Simulation summary

According to LDA, monoclinic RhClIBr (C2, no. 5) (remark: doubtful: it includes the strain energy of another functional's geometry) has a mixing energy relative to RhClI2 and RhClBr2 in the C2/m structure of 5.388 meV/atom.